P4/mcc NbTe4(100)/P21/c HfO2(11-1) interface
functional: r2SCAN+rVV10 with HSE06 band edges
remark: this method failed a lab check: a barrier's change between two metals on one substrate
n-type Schottky barrier height: 3.17 eV
p-type Schottky barrier height: 2.49 eV